First-principles data

r²SCAN predicts that scandium technetium carbide (Sc5Tc2C7) (space group Cmmm, #65) has a net magnetic moment of 0.00 μB/formula unit.

r2SCAN+U predicts that MnTeO3 (space group Pnma) has a net magnetic moment of 0.00 μB/formula unit.